Calculated properties

Compound & Symmetry & expt. & Method & Remark & Result \\
\hline
CaAg2NiF6 & Pmmn & - & r2SCAN+U & - & distance to the convex hull 95 meV per atom; mass density 4.88 g/cm^3 \\
Eu1 O4 Sb1 & P2$_{1}$/c & - & DFT-r2SCAN & - & distance to the convex hull 0.0 meV per atom; E$_{coh}$ 5.01 eV per atom; mass density 7.25 g/cm^3; spin-orbit-corrected formation energy per atom -2.333 eV per atom \\
K3FeIn2O6 & C2/m & - & r2SCAN+U & - & distance to the convex hull 59 meV per atom; mass density 4.99 g/cm^3 \\
Ca1 O9 Ru2 Sr3 & P2$_{1}$/c & - & DFT-r2SCAN & - & distance to the convex hull 0.0 meV per atom; E$_{coh}$ 5.40 eV per atom; mass density 5.48 g/cm^3 \\
B1 Na1 O8 Si3 & P-1 & density 2.77 g/cm³ (reedmergnerite, from X-ray cell) & DFT-r2SCAN & - & distance to the convex hull 0.0 meV per atom; E$_{coh}$ 6.25 eV per atom; mass density 2.78 g/cm^3 \\
C34H8Cu4F20 & P-1 & - & r2SCAN+rVV10 & - & distance to the convex hull 406 meV per atom; E$_{coh}$ 5.27 eV per atom; mass density 2.30 g/cm^3 \\
I1 O1 Sc1 & C2/m & - & r2SCAN+rVV10 & - & distance to the convex hull 0.0 meV per atom; E$_{coh}$ 5.68 eV per atom; mass density 4.67 g/cm^3; spin-orbit-corrected formation energy per atom -2.829 eV per atom \\
Cl8 Cu2 Na1 Pa1 & P-1 & - & r2SCAN+rVV10 & - & distance to the convex hull 32 meV per atom; E$_{coh}$ 3.87 eV per atom; mass density 3.64 g/cm^3; spin-orbit-corrected formation energy per atom -1.643 eV per atom \\
Mn2 O8 Pa1 Ta1 & Imm2 & - & r2SCAN+U & - & distance to the convex hull 230 meV per atom; mass density 7.28 g/cm^3; spin-orbit-corrected formation energy per atom -2.716 eV per atom \\
PrC6N9 & Cmcm & - & DFT-r2SCAN & 4f levels left out & distance to the convex hull 277 meV per atom; mass density 2.38 g/cm^3 \\
Cs2 I4 In1 Tl1 & P2/m & - & r2SCAN+rVV10 & - & distance to the convex hull 58 meV per atom; E$_{coh}$ 2.70 eV per atom; mass density 4.67 g/cm^3; spin-orbit-corrected formation energy per atom -1.122 eV per atom \\
RbLi2Sb & Pmmn & - & r2SCAN+rVV10 & - & distance to the convex hull 0.0 meV per atom; E$_{coh}$ 2.40 eV per atom; mass density 3.16 g/cm^3; spin-orbit-corrected formation energy per atom -0.684 eV per atom \\